First-principles data

tetragonal Ca4RhP (P4/mmm, no. 123) | r2SCAN | formation energy per atom -0.7 eV/atom
monoclinic VWSn2 (C2/m, no. 12) | r2SCAN | formation energy per atom 0.0 eV/atom
bismuthinite (bismuth sulfide) (Pnma, no. 62) | vdW-DF3-opt2 | formation energy per atom -0.4 eV/atom; vs expt.: formation enthalpy = -143.1 kJ/mol (bismuthinite)
triclinic KSr2Ni2O6 (P-1, no. 2) | r²SCANh | formation energy per atom -1.9 eV/atom
MoS2 (I-42d) | r²SCAN+D4 | formation energy per atom -0.3 eV/atom; vs expt.: MoS2 (P63/mmc): formation enthalpy = -276.1 kJ/mol, or -0.9539 eV/atom (single crystal, 298 K)
monoclinic AgCd2PaO6 (C2/m, no. 12) | r2SCAN | formation energy per atom -1.8 eV/atom
hexagonal RuBr3 (ruthenium(III) bromide) (P63/mcm, no. 193) | r²SCAN+rVV10 | formation energy per atom -0.4 eV/atom; vs expt.: RuBr3 (phase not stated): formation enthalpy = -138 kJ/mol (298.15 K)
tetragonal CaYSe2 (P4/mmm, no. 123) | r2SCAN | formation energy per atom -2.2 eV/atom
monoclinic Sr5CaAg4Li2 (C2/m, no. 12) | PBEsol | formation energy per atom -0.1 eV/atom
trigonal Sr2CN2F2 (P-3m1, no. 164) | r2SCAN | formation energy per atom -2.4 eV/atom
monoclinic Ba2HfS4 (P21/m, no. 11) | r²SCAN+rVV10 | formation energy per atom -2.2 eV/atom
monoclinic C3H5AuClN (P21/m, no. 11) | r²SCAN+rVV10 (remark: doubtful: it includes the strain energy of another functional's geometry) | formation energy per atom -0.1 eV/atom
PbSnBr4 (P2/m) | r²SCAN+rVV10 | formation energy per atom -0.9 eV/atom
orthorhombic TiPSe (Immm, no. 71) | vdW-DF2 (remark: doubtful: it includes the strain energy of another functional's geometry) | formation energy per atom -0.7 eV/atom
triclinic C10H14N2O3 (P-1, no. 2) | r²SCAN+rVV10 | formation energy per atom -0.2 eV/atom
tetragonal Nd10OSe14 (I41/acd, no. 142) | revPBE | formation energy per atom -1.9 eV/atom
Pb4GeSe5 (I4) | PET-MAD-S 1.6 (machine-learned potential) | formation energy per atom -0.6 eV/atom
argyrodite (Ag8GeS6) | r2SCAN | formation energy per atom -0.2 eV/atom; vs expt.: formation enthalpy = -0.214 eV/atom (298 K, EMF)
monoclinic Sc3RuC4 (C2/m, no. 12) | r2SCAN | formation energy per atom -0.6 eV/atom
orthorhombic K2LiSrCl5 (Cmc21, no. 36) | r²SCAN+rVV10 | formation energy per atom -2.4 eV/atom
Sr2PtO3 (Immm) | r2SCAN | formation energy per atom -2.3 eV/atom
Ba3AgAu2 (Cmmm) | r2SCAN | formation energy per atom -0.6 eV/atom
Ni5PdPt6 (Cmmm) | r2SCAN | formation energy per atom -0.1 eV/atom
CoRh3O8 (R-3m) | HSE06+D3(BJ) (remark: doubtful) | formation energy per atom -0.5 eV/atom